First-principles data

GaAl₂N₃ (Cm) was studied in r²SCAN+rVV10, where its net moment equals 0.00 μB per atom.
Within r²SCAN+rVV10, Ba8NiAu2 (C2/m) is found to have an energy above hull of 52 meV/atom, a cohesive energy of 3.00 eV/atom, a density of 4.75 g/cm³ and a formation energy with spin-orbit coupling of -0.236 eV/atom.
Y₃Mg₃RhCuAu (P6̄) was studied in r2SCAN meta-GGA, where its colour CIELAB (L*) equals 82, its colour CIELAB (a*) equals 1, its colour CIELAB (b*) equals 5 and its colour CIELAB (C*) equals 5.
TaCoRu2 (P4/mmm) was studied in r²SCAN + spin-orbit coupling, where its orbital moments (spins along c, Co) equals 0.079 μB and its orbital moments (spins along a, Co) equals 0.076 μB.
Within r²SCAN+rVV10 and r²SCAN, ordered Cd₀.₅Zn₀.₅Te (Cm) (remark: signs depend on the cell's orientation) is found to have a piezoelectric strain coefficient (d31) of 0.2 pC/N, a piezoelectric strain coefficient (d32) of -0.5 pC/N, a piezoelectric strain coefficient (d33) of 0.2 pC/N and a piezoelectric strain coefficient (d35) of -1.2 pC/N.
Within HSE06 hybrid DFT, Zn2Si2SbAs3 (C2) is found to have a computed band gap of 1.38 eV.
V6Rh5Pt (Immm) was studied in r2SCAN meta-GGA, where its nearest neighbours (V–Rh) equals 2.63 Å and its nearest neighbours (V–Pt) equals 2.69 Å.
Within r2SCAN meta-GGA, Ca₃P₃N₇ (P2/c) is found to have a nearest neighbours (P–N) of 1.58 Å and a nearest neighbours (Ca–N) of 2.32 Å.
Within r2SCAN meta-GGA, WFeRhPt (I4̄m2) is found to have an electrons per atom (filled shells, W 5d) of 4.9, a band centre from the Fermi level (filled shells, W 5d) of -3.44 eV, an electrons per atom (filled shells, Fe 3d) of 6.6, a band centre from the Fermi level (filled shells, Fe 3d) of -3.17 eV, an electrons per atom (filled shells, Rh 4d) of 8.3 and a band centre from the Fermi level (filled shells, Rh 4d) of -3.37 eV.
amorphous Ge25Se63Te12 was studied in r²SCAN+rVV10 (remark: a learned potential made the glass; this method failed its lab check; its conductivities tend to be low), where its Allen-Feldman thermal conductivity (100 K) equals 0.121 W/(m K), its Allen-Feldman thermal conductivity (150 K) equals 0.128 W/(m K), its Allen-Feldman thermal conductivity (200 K) equals 0.132 W/(m K), its Allen-Feldman thermal conductivity (250 K) equals 0.134 W/(m K), its Allen-Feldman thermal conductivity (400 K) equals 0.136 W/(m K) and its Allen-Feldman thermal conductivity (500 K) equals 0.136 W/(m K).
TaRu₆In₅ (Cmmm) was studied in r2SCAN meta-GGA, where its plasma frequency equals 4.22 eV, its rms Fermi velocity equals 4.40 ×10⁵ m/s, its resistivity times mean free path equals 13.2 ×10⁻¹⁶ Ω m², its lowest plasma frequency equals 3.77 eV, its highest plasma frequency equals 4.79 eV and its resistivity times mean free path along best axis equals 10.9 ×10⁻¹⁶ Ω m².
KMgRuCl6 (P312) was studied in r²SCAN+rVV10, where its electrons per atom (filled shells, K 3p) equals 6.0, its band centre from the valence band top (filled shells, K 3p) equals -12.86 eV, its electrons per atom (filled shells, Ru 4d) equals 6.5, its band centre from the valence band top (filled shells, Ru 4d) equals -2.27 eV, its electrons per atom (filled shells, Cl 3p) equals 5.5 and its band centre from the valence band top (filled shells, Cl 3p) equals -3.30 eV.
Within r²SCAN+U, Mn₂(SO₄)₃ (P2₁/c) is found to have a nearest neighbours (S–O) of 1.45 Å and a nearest neighbours (Mn–O) of 1.89 Å.
TaAuZn₂ (P4mm) was studied in r2SCAN meta-GGA, where its colour CIELAB (L*) equals 79, its colour CIELAB (a*) equals 0.00, its colour CIELAB (b*) equals 5 and its colour CIELAB (C*) equals 5.
InSnIBr2 (C2/m) was studied in DFT (PBEsol) (remark: doubtful), where its static permittivity equals 25.9.
Within r2SCAN meta-GGA, NaSr₃Be₃(BO₃)₃F₄ (R3m) is found to have a largest shear thickness coupling k2 of 12.4 %, a largest clamped film e31f of 1.05 C/m² and a largest harvesting figure of 13.3 GPa.